* InGa2P3 (Cmc21): HSE06 calculated energy gap 2.04 eV
* lithium hexafluorohafnate (Li2HfF6) (P312, No. 149): r2SCAN calculated energy gap 8.08 eV
* Rb2PtAs2S6 (P-3, No. 147): HSE06 calculated energy gap 1.63 eV
* RhPdPtCu (P4mm, No. 99): r2SCAN calculated energy gap 0.00 eV
* NiFe (Pm-3m, No. 221): MS-B86bl calculated energy gap 0.00 eV
* Dy5Rh2O12 (C2/m, No. 12): HSE06 (remark: 4f levels left out) calculated energy gap 0.77 eV
* Ba4Lu6O13 (Iba2, No. 45): HSE06 calculated energy gap 3.79 eV
* trizinc diborate (Zn3(BO3)2) (C2/c, No. 15): an optimally tuned hybrid with spin-orbit coupling calculated energy gap 6.40 eV